{"formula": "tetragonal CaPd₄Si₂", "sg": "P4₂/mnm, #136", "xc": "r2SCAN", "electronic DOS at the Fermi energy [per eV per atom]": 0.51}
{"formula": "trigonal YHf₂N₃(112̄0)", "sg": "P3̄m1, #164", "case": "4.9 Å thin film", "xc": "HSE06", "electronic DOS in a window of about ±0.2 eV centered on the Fermi energy [states/eV per atom]": 0.444}
{"formula": "fergusonite GdTaO₄", "sg": "C2/c, #15", "case": "at a temperature of 300 K", "xc": "r2SCAN", "median mean free path of heat-carrying phonons [nm]": 25, "median vg of heat-carrying phonons [km/s]": 2.7, "median lifetime of the phonons responsible for heat conduction [ps]": 8.0}
{"formula": "KAl3(SO4)2(OH)6", "sg": "R-3m", "xc": "r2SCAN", "centroid of the K-projected phonon DOS [1/cm]": 148, "centroid of the Al-projected phonon DOS [1/cm]": 420, "centroid of the H-projected phonon DOS [1/cm]": 1721, "centroid of the S-projected phonon DOS [1/cm]": 702, "centroid of the O-projected phonon DOS [1/cm]": 519}
{"formula": "Ba2Ta6O15(SeO3)2", "sg": "C2/m", "case": "at 300 K", "xc": "r2SCAN", "cubic-to-harmonic force ratio in percent at classical thermal displacements": 14, "100 × τ_4ph⁻¹/τ_total⁻¹ for heat-carrying modes": 13, "percent of lattice heat conduction due to interband phonon tunneling": 34}
{"formula": "rhombohedral FeVO₃", "sg": "R3c, #161", "case": "transition: Néel", "xc": "HSE06 fit to orders", "mean-field T_N from exchange constants fitted to magnetic orderings in HSE06 [K]": 579, "paramagnetic Curie temperature θp by energy-mapping analysis with HSE06 [K]": -779}
{"formula": "hexagonal LuFe₄B", "sg": "P6/mmm, #191", "case": "neutral antisite Lu on the Fe sublattice (Lu_Fe) (12-fold site), 36-atom host supercell, chemical potentials taken from the elemental phases", "xc": "PBEsol", "formation enthalpy [eV]": 2.4}
{"formula": "rhombohedral Fe₃CoSi₄", "sg": "R3, #146", "xc": "r2SCAN", "remark": "doubtful", "bulk modulus [GPa]": 222}
{"formula": "monoclinic Cu₂C₅NH₄SBr", "sg": "Pc, #7", "xc": "r2SCAN", "remark": "signs depend on the cell's orientation", "piezoelectric matrix element d31 (strain-charge form) [pC/N]": -3.8, "piezoelectric matrix element d32 (strain-charge form) [pC/N]": 1.6, "piezoelectric matrix element d33 (strain-charge form) [pC/N]": 2.6, "piezoelectric matrix element d35 (strain-charge form) [pC/N]": 1.2}
{"formula": "trigonal Fe₂Ga", "sg": "P3̄m1, #164", "xc": "HSE06", "computed band gap [eV]": 0.0}
{"formula": "CdS(111)A (F4̄3m)/Ag₂BaSnS₄(100) (I222) interface", "xc": "r²SCAN+rVV10 with HSE06 band edges", "VBM of CdS relative to Ag₂BaSnS₄ [eV]": -1.42, "CBM of CdS relative to Ag₂BaSnS₄ [eV]": -0.63}
{"formula": "tetragonal VMnRu₂", "sg": "P4/mmm, #123", "xc": "r2SCAN", "C11 [GPa]": 406, "C12 [GPa]": 123, "C13 [GPa]": 185, "C33 [GPa]": 358, "C44 [GPa]": 149, "C66 [GPa]": 106}